First-principles data

Crystal & Space group & Case & Functional & Nanoparticle formation energy ΔE$_f$ at a size of 5 nm, using slab models relaxed only with a machine-learned interatomic potential [eV/atom] \\
\hline
Ba$_2$IrO$_3$ & Immm, no. 71 & face: (0 1 0) & r²SCAN, with faces that a learned potential relaxed and DFT didn't & -1.994 \\